DFT results

We ran r2SCAN+U+rVV10 on rhombohedral Ag3Cl6Fe in R3, #146 and found that its crystallographic density D_x is 4.47 g/cm^3 and its energy relative to competing phases is 13 meV/atom.
We ran DFT (r2SCAN) on CsNbB2O6 in Pmn21 and found that its compression modulus is 57 GPa.
We ran a fit to the RPA's screening (on r2SCAN's bands) on tetragonal LiRbSe in P4/nmm, #129 and found that its range-separation parameter is 1.16 Å⁻¹.
We ran anisotropic Eliashberg theory in PBEsol on cubic Ca3Rh4Sn4 in I-43m, #217 and found that its anisotropic Eliashberg T_c is 0.0 K.
When rhombohedral AgAs2Cs2K3 in R-3m, #166 is calculated with r2SCAN+rVV10, the E_form is -0.47 eV atom⁻¹.
We ran DFT-PBE on WZ AlAs (remark: doubtful) and found that its electron effective mass m* is 0.19 m_e. In experiments on AlAs (F-43m), the electron mass is 0.71 m_e (low temperature).
When monoclinic CsH4InO4 in C2, #5 is calculated with DFT (r2SCAN), the max. k_t² is 4.6 % and the e_33,max is 0.38 C/m2.
We ran DD-r2SCANH with spin-orbit coupling on monoclinic BiI3O3Sr3 in P21/m, #11 and found that its DD-r2SCANH minimum direct gap minus fundamental gap is 0.15 eV.
We ran hybrid DFT (HSE06) on monoclinic BaO4Sb2 in C2/c, #15 and found that its calculated E_gap is 2.87 eV.
When rhombohedral B6Hf2W in R-3m, #166 is calculated with DFT-PBE, the crystallographic density D_x is 11.74 g/cm^3, the E_coh is 7.23 eV atom⁻¹ and the DOS(E_F) is 0.27 per eV per atom.
We ran hybrid DFT (HSE06) on orthorhombic K2O3Ti in Cmcm, #63 and found that its atomic volume is 16.0 Å³/atom.
We ran PBE0 on rhombohedral KO2Y in R-3m, #166 (cell parameters taken from KLaO2) and found that its calculated minimum direct band gap is 5.520 eV.